{"formula": "Ag4Ni3Sb2O10", "sg": "C2/m", "xc": "r²SCAN+U", "largest local spin moment inside an integration sphere [μ_B]": 1.69}
{"formula": "Ga4Te3Se", "sg": "No. 6", "xc": "HSE06+D3(BJ)", "remark": "doubtful: it includes the strain energy of another functional's geometry", "mixing energy relative to GaSe and GaTe in the R3m structure [meV per atom]": 16.78}
{"formula": "BaZn2(BO3)2", "sg": "No. 19", "xc": "r2SCAN", "specific heat c_v at 298 K [J g⁻¹ K⁻¹]": 0.480}
{"formula": "Mn2Co3Pt4Ni3", "sg": "No. 10", "case": "+1.5% biaxial strain in the (001) plane", "xc": "r2SCAN", "theoretical band gap [eV]": 0.00}
{"formula": "sodalite-type tetracalcium trialuminate", "xc": "HSE06", "fractional four-phonon scattering rate Γ_4/Γ_tot of heat-carrying phonons at 300 K from the HSE06 Boltzmann transport equation (BTE) [%]": 7.4}
{"formula": "Ti6N6TeS2", "sg": "No. 162", "xc": "HSE06", "enthalpy of formation [eV per atom]": -1.37}
{"formula": "Mg4PdPt", "sg": "C2/m", "xc": "r2SCAN", "electronic DOS at the Fermi energy [per eV per atom]": 0.32}
{"formula": "PtP2S6", "sg": "C2", "xc": "HSE06 + spin-orbit coupling", "electrical conductivity per relaxation time σ/τ of the undoped material in its most conductive direction at 900 K [×10¹⁸ per Ω m s]": 0.00010, "electrical conductivity divided by relaxation time (undoped, second-best conducting axis, 900 K) [×10¹⁸ per Ω m s]": 9.5e-05, "relaxation-time-normalized conductivity at 900 K (undoped, third-highest principal value) [×10¹⁸ per Ω m s]": 6.5e-05}
{"formula": "BaSr2CaCl8", "sg": "No. 47", "xc": "r²SCAN+rVV10", "a-axis hole effective mass [mₑ]": 1.2, "hole eff. mass (b direction) [mₑ]": 1.3, "hole effective mass along c [mₑ]": 1.3}
{"formula": "Si5P6H14", "sg": "No. 199", "xc": "DD-r²SCANH", "theoretical band gap [eV]": 8.17}
{"formula": "La6Sn3O2", "sg": "No. 139", "xc": "r2SCAN", "mean imaginary part of the interband dielectric function from 800 to 2500 nm": 17}
{"formula": "thenardite-type cadmium orthosilicate", "xc": "r2SCAN", "specific heat c_v at 298 K [J g⁻¹ K⁻¹]": 0.408}